| formula | space group | theory | remark | result |
|---|---|---|---|---|
| 413 MAX phase Ti4AlN3 | - | SCAN | - | unit-cell volume 179.0 Å³; number of atoms in the cell 16 |
| LiNbP2 | R-3m | PET-MAD-S 1.6 (machine-learned potential) | - | cell volume V (hexagonal axes) 204.4 Å³; number of formula units Z 3 |
| TlLiS | Pnma, #62 | HSE06+D3 | - | volume of the unit cell 234.5 Å³; number of atoms in the cell 12; volume per atom 19.54 Å³ |
| fluorite-type CoSi2 | - | PBE0 | - | unit cell volume (Z = 4) 148.3 Å³ |
| GaIn2P2As | P3m1, #156 | r²SCAN+D3(BJ) | - | volume of the conventional unit cell (6 atoms) 146.4 Å³ |
| W3Mo | Pm-3n | r2SCAN | - | volume of the conventional unit cell (8 atoms) 128.6 Å³; volume per atom 16.07 Å³ |
| MgSb2Te4 | C2/m | r²SCAN+rVV10 | - | unit cell volume 456.4 Å³; number of formula units Z 2 |
| ZnCd3Te2Se2 | Pm, #6 | Stillinger-Weber (force field) | - | unit cell volume 234.8 Å³; number of formula units Z 1 |
| MgO | - | SevenNet-l3i5+D3(BJ) (machine-learned potential) | - | unit-cell volume 74.32 Å³; number of formula units Z 4 |
| CoRb3H6 | Fm-3m, #225 | r2SCAN | - | volume of the unit cell (40 atoms) 613.5 Å³ |
| InPbSb | P63mc | TM | - | unit-cell volume (Z = 2) 180.5 Å³ |
| Ta3Sr4NaO12 | Im-3m, #229 | r²SCAN+rVV10 | - | unit cell volume (40 atoms) 531.0 Å³ |
| ScNd2Cs3Te6 | C2/m, #12 | r²SCAN+rVV10 | - | cell volume V 942.0 Å³; number of formula units Z 2; volume per atom 39.25 Å³ |
| CuCdO2 | I-42d, #122 | PBEsol | - | cell volume 215.1 Å³; number of formula units Z 4 |
| Ti2BaP2 | I4/mmm, #139 | r2SCAN | - | cell volume (10 atoms) 221.9 Å³ |
| tetragonal AuCsBr3 perovskite | I4/mmm, #139 | revTPSS | - | volume of the conventional unit cell 700.2 Å³; number of formula units Z 4 |
| Cu2Rb3CsO4 | Amm2, #38 | HSE06 | - | unit cell volume 483.1 Å³; number of formula units Z 2 |
| Ag | - | r2SCAN | - | volume of the conventional unit cell 69.15 Å³; number of atoms in the cell 4; volume per atom 17.29 Å³ |
| InGa2Al3As4BiSb | Cm | HSE06 | - | cell volume V (Z = 2) 628.0 Å³ |
| RuNiGe4 | R-3m | PBE | - | unit-cell volume (hexagonal axes) 303.5 Å³; number of formula units Z 3; volume per atom 16.86 Å³ |
| PbHfO3 | R3c | r2SCAN | - | volume of the conventional unit cell (hexagonal axes) 427.5 Å³; number of atoms in the cell 30 |
| Cr3Ge | Fm-3m, #225 | WC | doubtful | unit cell volume 193.1 Å³; number of atoms in the cell 16; volume per atom 12.07 Å³ |
| PtCuPd4Fe2 | Cmmm, #65 | r2SCAN | - | unit cell volume 224.8 Å³; number of atoms in the cell 16; volume per atom 14.05 Å³ |
| α-PbO | - | rev-vdW-DF2 | - | unit cell volume (4 atoms) 81.96 Å³; volume per atom 20.49 Å³ |